With PBEsol+DMFT, we obtain for A15 IrMo3 an electronic heat capacity coefficient γ of 13.196 mJ/(mol K²).

Calculations on Ni3IrZr2 (R-3m) with PBEsol+DMFT yield an electronic heat capacity coefficient γ of 12.852 mJ/(mol K²).

With PBEsol+DMFT, we obtain for FeNi2Te4 (C2/m) (+0.5% biaxial strain in the (100) plane) an electronic heat capacity coefficient γ of 21.161 mJ/(mol K²).

Calculations on MoZrSe3Te (P3m1) with PBEsol+DMFT yield an electronic heat capacity coefficient γ of 5.100 mJ/(mol K²).

With PBEsol+DMFT, we obtain for GaTi2C (R3m) an electronic heat capacity coefficient γ of 3.104 mJ/(mol K²).

With PBEsol+DMFT, we obtain for Ti4Co3Cu (Pmmm) an electronic heat capacity coefficient γ of 31.208 mJ/(mol K²).

Calculations on vanadium(IV) sulfide (VS2) (P-3m1) with PBEsol+DMFT yield an electronic heat capacity coefficient γ of 7.248 mJ/(mol K²).

With PBEsol+DMFT, we obtain for Ga2CuGeO5 (P3m1) an electronic heat capacity coefficient γ of 6.525 mJ/(mol K²).